Computed values

crystal & space group & theory & remark & result \\
\hline
WP2 & C2/m & PBEsol & - & volume of the conventional unit cell (12 atoms) 173.0 Å³ \\
Mg4CdSnS6 & P2/m & HSE12s & - & volume of the conventional unit cell (Z = 1) 229.7 Å³ \\
V3Mo3Pd2 & R32 & HSE06 & - & volume of the conventional unit cell (hexagonal axes, Z = 3) 344.4 Å³ \\
Ho$_2$InSe & Cmcm, No. 63 & r2SCAN & - & volume of the conventional unit cell (16 atoms) 405.4 Å³; volume per atom 25.34 Å³ \\
KLaTi$_2$O$_6$ & P4/mmm, No. 123 & PBE & - & volume of the conventional unit cell 122.4 Å³; number of atoms in the cell 10 \\
MnPtAl & P6$_3$/mmc, No. 194 & r2SCAN & - & volume of the conventional unit cell (Z = 2) 89.34 Å³; volume per atom 14.89 Å³ \\
MgSnO2 & P-4m2 & MACE-MPA-0 (machine-learned potential) & - & volume of the conventional unit cell 62.27 Å³; number of formula units Z 1; volume per atom 15.57 Å³ \\
ZrTiSe4 & P2/m & rev-vdW-DF2 & - & volume of the conventional unit cell 139.3 Å³; number of formula units Z 1 \\
BeOsSi & I4mm & HSE06 & - & volume of the conventional unit cell 67.30 Å³; number of formula units Z 2 \\
SC16 AlAs & - & PBEsol & - & volume of the conventional unit cell (16 atoms) 335.7 Å³ \\
Ag$_2$Sn$_3$GeAs$_6$ & P1, No. 1 & HISS & - & volume of the conventional unit cell 314.9 Å³; number of formula units Z 1 \\
Sc2MnPt9 & I4/mmm & PET-OMat-S (machine-learned potential) & not the ground state & volume of the conventional unit cell (Z = 4) 754.8 Å³ \\
TaAu$_3$Zn$_2$ & P4/mmm, No. 123 & r2SCAN & - & volume of the conventional unit cell 97.47 Å³; number of formula units Z 1; volume per atom 16.24 Å³ \\
MgGa$_2$Br$_8$ & C2/m, No. 12 & r²SCAN+rVV10 & - & volume of the conventional unit cell 673.9 Å³; number of atoms in the cell 22 \\
ordered Zr$_{0.25}$Hf$_{0.75}$O$_2$ & P$\bar{4}$m2, No. 115 & PBE & - & volume of the conventional unit cell 171.2 Å³; number of atoms in the cell 12 \\
PdIn$_3$ & Cmcm, No. 63 & r2SCAN & - & volume of the conventional unit cell 347.2 Å³; number of atoms in the cell 16 \\
tetragonal LiBO$_2$ & - & r2SCAN & - & volume of the conventional unit cell 114.4 Å³; number of atoms in the cell 16; volume per atom 7.150 Å³ \\
CsAuTe & Pmma, No. 51 & HSE06 & - & volume of the conventional unit cell 253.4 Å³; number of formula units Z 2; volume per atom 42.24 Å³ \\
Co$_6$Ni$_8$CuGa & I4/mmm, No. 139 & r2SCAN & - & volume of the conventional unit cell 348.8 Å³; number of atoms in the cell 32 \\
Ta$_3$Ir$_{13}$P$_2$ & P4/mmm, No. 123 & r2SCAN & - & volume of the conventional unit cell 264.1 Å³; number of atoms in the cell 18; volume per atom 14.67 Å³ \\
RuNiSi4 & C2/m & PET-OMat-S (machine-learned potential) & - & volume of the conventional unit cell 335.7 Å³; number of formula units Z 4 \\
LuAlO$_3$ & C2/c, No. 15 & HSE06 & - & volume of the conventional unit cell 737.4 Å³; number of formula units Z 12; volume per atom 12.29 Å³ \\
MgTi$_2$Cr & P4/mmm, No. 123 & HISS & - & volume of the conventional unit cell (Z = 1) 66.78 Å³; volume per atom 16.70 Å³ \\
Sc$_4$CoSe & Pnma, No. 62 & r2SCAN & - & volume of the conventional unit cell 464.9 Å³; number of formula units Z 4 \\
rutile MgF$_2$ & - & revPBE+D3 & - & volume of the conventional unit cell (Z = 2) 67.68 Å³ \\
CuAl$_2$O$_4$ spinel & - & PBEsol & not the ground state & volume of the conventional unit cell (Z = 8) 528.4 Å³ \\
Ga6NSb3As2 & Pm & PBEsol & - & volume of the conventional unit cell (Z = 1) 280.3 Å³; volume per atom 23.36 Å³ \\
Mg2CdCaSe4 & Cm & PBEsol & - & volume of the conventional unit cell (16 atoms) 457.9 Å³; volume per atom 28.62 Å³ \\
Sr$_2$TeBr$_2$ & R$\bar{3}$m, No. 166 & MACE-MPA-0+D3(BJ) (machine-learned potential) & - & volume of the conventional unit cell (hexagonal axes) 545.5 Å³; number of atoms in the cell 15; volume per atom 36.37 Å³ \\
MgSc$_5$Ni$_4$ & P4/mmm, No. 123 & r2SCAN & - & volume of the conventional unit cell (10 atoms) 172.0 Å³ \\
RbKZnO$_2$ & I4mm, No. 107 & PBEsol & - & volume of the conventional unit cell 212.7 Å³; number of atoms in the cell 10 \\
TiZr$_5$N$_6$ & P4/mmm, No. 123 & LDA & - & volume of the conventional unit cell 135.3 Å³; number of atoms in the cell 12 \\